First-principles data

1. K$_8$LiTe [P$\bar{3}$m1]: r2SCAN mass per unit volume 1.17 g/cc, decomposition energy ΔE$_d$ (compound minus competing phases) 22 meV per atom, cohesive energy 1.42 eV atom⁻¹, DOS(E$_F$) 0.54 per eV per atom
2. a-Zr$_{0.75}$N$_{0.25}$: r2SCAN (remark: a learned potential made the glass) mass density ρ$_m$ 6.466 g/cc, mean coordination 11.03, mean nearest-neighbour bond distance 2.969 Å, formation energy per atom -0.795 eV atom⁻¹
3. BeSiO$_3$ [C2/m]: r2SCAN mass per unit volume 3.70 g/cc, decomposition energy ΔE$_d$ (compound minus competing phases) 155 meV per atom, cohesive energy 6.26 eV atom⁻¹
4. RbKCO$_3$ [C2/c]: r2SCAN (remark: elastically unstable) mass per unit volume 3.12 g/cc
5. Ca$_2$CdBi$_2$ [Cmc2$_1$]: PBEsol mass per unit volume 6.755 g/cc, average nearest-neighbor distance ⟨d$_{NN}$⟩ 3.034 Å, unit cell dimension a 4.734 Å, b lattice parameter 17.53 Å, unit-cell parameter c 7.233 Å, mean first-shell distance ⟨R⟩ for the Ca site 3.468 Å
6. a-Si$_{0.52}$B$_{0.34}$P$_{0.14}$O$_{1.9}$: r²SCAN+rVV10 (remark: a learned potential made the glass) mass density ρ$_m$ 2.206 g/cc, modulus of elasticity 47.014 GPa, average cation coordination number 3.682, mean nearest-neighbour bond distance 1.541 Å, formation energy per atom -2.720 eV atom⁻¹
7. a-SiZrBaO$_x$N$_y$ (Si:Zr:Ba = 66:22:12, O:N = 34:66): r²SCAN+rVV10 (remark: a learned potential made the glass) dens. 3.94 g/cc
8. MnPdGe [P$\bar{6}$2m]: r2SCAN mass per unit volume 8.64 g/cc, decomposition energy ΔE$_d$ (compound minus competing phases) 10 meV per atom, cohesive energy 4.13 eV atom⁻¹, DOS(E$_F$) 0.39 per eV per atom